Computed values

compound; space group; method; remark; bulk over shear modulus; longitudinal sound speed [km/s]; transverse sound speed [km/s]; mean sound speed [km/s]; Debye temperature [K]; minimum lattice thermal conductivity [W/(m K)]
Nb12 Sn3 V1; Pmmm; DFT-r2SCAN; metallic, and in good metals electrons carry most of the heat; 2.66; 5.46; 2.73; 3.07; 346; 0.88
Ge1 La4 P2 Se1; P2/m; r²SCAN+rVV10; metallic, and in good metals electrons carry most of the heat; 1.70; 4.77; 2.74; 3.04; 296; 0.61